DFT results

rhombohedral CuScSi2O6 (space group #155) / r2SCAN meta-GGA / heat of formation: -2.51 eV/atom